Computed values

With PBEsol+DMFT, we obtain for the Nb-Pt compound NbPt₂ [Cmcm] a Sommerfeld constant of 3.963 mJ/(mol K²).
With DFT-r2SCAN, we obtain for scandium hafnium iridium silicide (ScHfIr₄Si₂) [Amm2] an energy above the convex hull of 85 meV per atom, an atomisation energy per atom of 6.99 eV/atom, a DOS at the Fermi level of 0.54 per eV per atom, a band-structure Sommerfeld coefficient γ_band of 10.24 mJ/(mol K²), a density ρ of 14.24 g/cc and a heat of formation with spin-orbit effects included of -0.958 eV/atom.
With DFT-r2SCAN, we obtain for the Sc-Ag-Ga compound ScAgGa [Imm2] an energy above the convex hull of 0.0 meV per atom, an atomisation energy per atom of 3.72 eV/atom, a DOS at the Fermi level of 0.39 per eV per atom, a band-structure Sommerfeld coefficient γ_band of 2.73 mJ/(mol K²) and a density ρ of 6.66 g/cc.
Calculations on the Ca-Zn-Al compound CaZn₂Al₄ [Cmmm] with DFT-r2SCAN yield an energy above the convex hull of 44 meV per atom, an atomisation energy per atom of 2.97 eV/atom, a DOS at the Fermi level of 0.29 per eV per atom, a band-structure Sommerfeld coefficient γ_band of 4.83 mJ/(mol K²) and a density ρ of 3.62 g/cc.
With PBEsol+DMFT, we obtain for the Pd-Ag-Sn compound Pd₂AgSn [P4/mmm] (using the Au₂AgSn cell parameters) a Sommerfeld constant of 3.432 mJ/(mol K²).
Calculations on lanthanum hafnium niobium oxide (LaHfNbO₅) [Pca2₁] with PET-MAD, harmonic, on a structure that the potential relaxed and DFT didn't yield an ω_upper/ω_lower of the lowest phonon gap (MLIP, 1 if none) of 1.03, a vibrational zero-point energy calculated with a machine learning force field of 61.4 meV per atom and a S_vib (298 K, MLIP) of 165.6 J/(mol K).
With r2SCAN+rVV10, we obtain for magnesium tin selenide (MgSn₃Se₄) [R-3m] an isochoric heat capacity CV at T = 50 K of 105.6 J/(mol K), an isochoric heat capacity CV at T = 100 K of 164.0 J/(mol K), an isochoric heat capacity CV at T = 200 K of 189.6 J/(mol K), an isochoric heat capacity CV at T = 298 K of 195.2 J/(mol K), an isochoric heat capacity CV at T = 600 K of 198.4 J/(mol K) and an isochoric heat capacity CV at T = 1000 K of 199.2 J/(mol K).
Calculations on scandium magnesium nitride (Sc₂MgN) [Pmmn] with r2SCAN, quasi-harmonic to first order, at constant pressure, with the electrons' part, if any yield a r2SCAN-calculated heat capacity Cp at room temperature of 87.6 J/(mol K).
Calculations on yttrium gold aluminum silicide (YAuAl₄Si₂) [R-3m] with DFT-r2SCAN yield an energy above the convex hull of 0.0 meV per atom, an atomisation energy per atom of 4.36 eV/atom, a DOS at the Fermi level of 0.20 per eV per atom, a band-structure Sommerfeld coefficient γ_band of 3.68 mJ/(mol K²), a density ρ of 4.82 g/cc and a heat of formation with spin-orbit effects included of -0.471 eV/atom.
With r2SCAN+rVV10, we obtain for copper palladium fluoride (CuPdF₅) [C2/c] an energy above the convex hull of 101 meV per atom, an atomisation energy per atom of 3.41 eV/atom, a DOS at the Fermi level of 0.16 per eV per atom, a band-structure Sommerfeld coefficient γ_band of 2.73 mJ/(mol K²) and a density ρ of 5.09 g/cc.
With DFT-r2SCAN, we obtain for La2CuInS5 [Cmc21] a phonon contribution to the entropy (T = 50 K) of 32.4 J/(mol K), a phonon contribution to the entropy (T = 100 K) of 100.8 J/(mol K), a phonon contribution to the entropy (T = 200 K) of 217.8 J/(mol K), a phonon contribution to the entropy (T = 298 K) of 298.8 J/(mol K), a phonon contribution to the entropy (T = 600 K) of 450.0 J/(mol K) and a phonon contribution to the entropy (T = 1000 K) of 563.4 J/(mol K).
With PBEsol+DMFT, we obtain for cubic perovskite BaNbO₃ [Pm-3m] ((111) in-plane biaxial strain of +0.5%) a Sommerfeld constant of 4.545 mJ/(mol K²).